Computed values

Within r²SCAN, InPd5Te (space group P4/mmm) is found to have a cell volume per atom of 18 Å³/atom.
CdAg2SiSeS3 (space group Cm) was studied in r²SCAN, where its powder d_eff equals 8.88 pm/V, its maximum SHG coefficient d for parallel pump and harmonic polarizations equals 19.6 pm/V and its Miller coefficient equals 0.064 pm/V.